Computed values

Au-alloyed Cu3Al (Au site fraction 5/18 on the Cu sublattice) by r²SCAN → relative formation volume -3.39 %, Δ_fH -0.234 eV/atom, formation energy relative to competing phases -0.015 eV/atom
TaV5Mn6 [Cmmm, #65] by r²SCAN → formation energy relative to the convex hull 44 meV per atom, cohesive energy per atom 4.39 eV/atom, density of states at the Fermi energy 0.59 per eV per atom, unenhanced Sommerfeld coefficient γ 16.6 mJ/(mol K²), crystal density 7.86 g/cc, SOC-corrected formation energy -0.166 eV/atom
CaMgHgPb [F-43m, #216] by r²SCAN → cohesive energy per atom 2.22 eV/atom, density of states at the Fermi energy 0.07 per eV per atom, unenhanced Sommerfeld coefficient γ 0.64 mJ/(mol K²), crystal density 7.67 g/cc, SOC-corrected formation energy -0.487 eV/atom
HfInH [P-6m2, #187] by r²SCAN → formation energy relative to the convex hull 0.0 meV per atom, cohesive energy per atom 4.13 eV/atom, density of states at the Fermi energy 0.26 per eV per atom, unenhanced Sommerfeld coefficient γ 1.86 mJ/(mol K²), crystal density 10.34 g/cc, SOC-corrected formation energy -0.430 eV/atom